DFT results

r2SCAN meta-GGA predicts that Y<sub>5</sub>Ir<sub>4</sub>Ag (P4/mmm) has a unit-cell volume of 207.3 Å³, a number of formula units Z of 1 and a volume per atom of 20.73 Å³.